First-principles data

r2SCAN meta-GGA run on ordered Ba0.5Ca0.5Si2 (Pbam) finished: C_abs/V of a small sphere in water (400–700 nm) = 19 μm²/μm³, C_abs/V of a small sphere in water (700–1350 nm) = 8.6 μm²/μm³
DFT (PBEsol) run on SrNb2O6 (C2/m) finished: static dielectric constant = 15.3 [experiment: SrNb2O6 (P21/c): static permittivity 20.1 (ceramic, microwave frequency)]